compound, symmetry, method, remark, result
Mg4Ni3Sn8, P-4m2, r²SCAN, -, volume of the conventional unit cell (Z = 1) 323.1 Å³
Zn₄ScAs₂, P4₂/mnm, optPBE-vdW, -, conventional cell volume 266.4 Å³; number of atoms in the cell 14
cubic ZrPbO₃, Pm-3m, r²SCAN, -, volume of the unit cell 72.07 Å³; number of atoms in the cell 5; volume per atom 14.41 Å³
ordered Ca₂LaAl₀.₅In₀.₅O, I4/mmm, TM, -, unit cell volume 473.9 Å³; number of atoms in the cell 20
RhSc₄Mg₃, P4/mmm, PBEsol, -, volume of the unit cell (8 atoms) 169.2 Å³; volume per atom 21.15 Å³
Y2(SO4)3, R-3c, r²SCAN, -, conventional cell volume (hexagonal axes) 1745 Å³; number of atoms in the cell 102; volume per atom 17.11 Å³
hcp Mg, P6₃/mmc, PBEsol, -, volume of the conventional unit cell 44.97 Å³; number of atoms in the cell 2
ordered Cu₃Sn₀.₅Ge₀.₅, P-6m2, r²SCAN, -, cell volume (8 atoms) 106.0 Å³
V₂MnK₂O₇, P-42₁m, r²SCAN+U, -, unit cell volume 409.4 Å³; number of atoms in the cell 24
Ta2O5, C2/m, r²SCAN, doubtful: it relaxed to a cell whose proportions differ from the given one's by over 8%, cell volume 244.8 Å³; number of atoms in the cell 14
MoTa₂Ge₂Si₄, C222, r²SCAN, -, volume of the conventional unit cell (18 atoms) 263.3 Å³
gamma-SnF₂, P4₁2₁2, HSE06+D3, -, unit cell volume (12 atoms) 215.6 Å³
Ga₂Hf₂La, I4/mmm, HSE06, -, unit cell volume (10 atoms) 235.9 Å³
B19 Mg₀.₅Cd₀.₅, -, LDA, -, unit cell volume (4 atoms) 77.69 Å³
Pr₃SbSe₃, R3c, r²SCAN, -, volume of the conventional unit cell (hexagonal axes) 1158 Å³; number of formula units Z 6
Ni2In-type NiMnSi, -, LDA, -, conventional cell volume (6 atoms) 63.97 Å³
AlGaIn₂N₄, Imm2, PBEsol, -, cell volume 212.3 Å³; number of formula units Z 2
thortveitite-type Mn2P2O7, C2/m, PBEsol, -, unit cell volume 250.1 Å³; number of atoms in the cell 22
HfSi2N4, C2/c, r²SCAN, -, unit cell volume 619.4 Å³; number of formula units Z 8
LaGa3, Pm-3m, PBEsol, -, cell volume V 84.87 Å³; number of atoms in the cell 4
Ni₂ZrLaGe₂, P-3m1, LAK, -, unit-cell volume (Z = 1) 114.7 Å³; volume per atom 19.12 Å³
Cr₃Ge, Fm-3m, PBEsol, -, unit cell volume (16 atoms) 190.6 Å³
Mn2W7, P-3m1, PET-OMat-S (machine-learned potential), -, unit-cell volume (Z = 1) 135.8 Å³
LiAs₃O₈, C2/m, vdW-DF3-opt1, doubtful: it relaxed to a cell whose proportions differ from the given one's by over 8%, unit cell volume 271.8 Å³; number of atoms in the cell 24; volume per atom 11.32 Å³
YTm₂Na₃O₆, C2/m, r²SCAN, -, unit cell volume (Z = 2) 320.9 Å³
ScLaO₃, R-3, PBEsol, -, "cell volume V (hexagonal axes, 30 atoms) 421.7 Å³"
Cu₂Ag₅, I4/mmm, rMS-RPBEl, -, cell volume V 218.5 Å³; number of atoms in the cell 14
BiSc₄TeS₂, Pmmm, PBEsol, -, unit-cell volume (8 atoms) 172.9 Å³
Fe₁₈C₅, P312, r²SCAN, -, conventional cell volume 241.3 Å³; number of atoms in the cell 23
Cu₅LaSi, P-1, r²SCAN, -, unit cell volume (Z = 10) 1102 Å³; volume per atom 15.75 Å³
Ag₂GeO₂F₂, C2/m, r²SCAN, -, unit cell volume (14 atoms) 170.1 Å³
Ni₃Ru₃GeSi₂, P-62m, PET-OMat-S (machine-learned potential), -, unit cell volume 112.0 Å³; number of atoms in the cell 9; volume per atom 12.44 Å³